Computed values

Compound & Symmetry & Functional & Result \\
\hline
Cs2Sn2O3 & R-3m & r²SCAN & cell volume V (hexagonal axes) 551.2 Å³; number of formula units Z 3 \\
ZnHgSTe & Pmm2, no. 25 & r2SCAN+SOC & cell volume V 213.6 Å³; number of formula units Z 2 \\
NaLi2MoF6 & R-3 & SevenNet-l3i5 (machine-learned potential) & cell volume V (hexagonal axes) 384.9 Å³; number of formula units Z 3 \\
LaPtZn & P-6m2, no. 187 & LDA & cell volume V (Z = 1) 63.38 Å³ \\
NbRu7 & P-6m2, no. 187 & HSE06 & cell volume V (8 atoms) 109.9 Å³ \\
SbB7N8 & P-6m2, no. 187 & r2SCAN+D3(BJ) & cell volume V 168.5 Å³; number of formula units Z 1; volume per atom 10.53 Å³ \\
Hf5Hg & P4/mmm, no. 123 & GGA-PBEsol & cell volume V (6 atoms) 127.1 Å³; volume per atom 21.19 Å³ \\
ScSnF5 & Immm & GGA-PBEsol & cell volume V (Z = 2) 240.5 Å³ \\
Ir2HfIn & I4/mmm & r²SCAN & cell volume V (Z = 2) 134.8 Å³; volume per atom 16.85 Å³ \\
D019 MoRh3 & P63/mmc, no. 194 & r²SCAN & cell volume V (8 atoms) 112.0 Å³; volume per atom 14.00 Å³ \\
Hf2GaC & R-3m, no. 166 & r²SCAN & cell volume V (hexagonal axes, Z = 3) 193.5 Å³ \\
Cu2SiO4 & Fd-3m & PET-OMat-S (machine-learned potential) & cell volume V 548.6 Å³; number of atoms in the cell 56 \\